DFT results

At the DFT-r2SCAN level, monoclinic TiMg3BaN4 [Cm] (at 600 K) shows a phononic part of the thermal conductivity of 4.1 W/m-K, a κL (isotopically pure) of 4.1 W/m-K, a phonon thermal conductivity κph in grains of size 100 nm of 3.2 W/m-K, a lattice thermal diffusivity of 1.5 mm²/s, an isochoric volumetric heat capacity of 2.76 MJ/(m³ K) and a heat-capacity-weighted mean anharmonic linewidth relative to frequency (%) of 2.6.
According to DFT-r2SCAN, rhombohedral BiLi6KO6 [R-3m] (at 300 K) has a phononic part of the thermal conductivity of 7.3 W/m-K, a κL (isotopically pure) of 7.5 W/m-K, a phonon thermal conductivity κph in grains of size 100 nm of 5.0 W/m-K, a lattice thermal diffusivity of 2.5 mm²/s, an isochoric volumetric heat capacity of 2.91 MJ/(m³ K) and a heat-capacity-weighted mean anharmonic linewidth relative to frequency (%) of 1.8.